Laboratory data

Measurements on Ni2MnGa (L2_1, Fm-3m, 16 atoms per cell, high-temperature cubic austenite) yield a volume of the conventional unit cell of 197.3 Å³.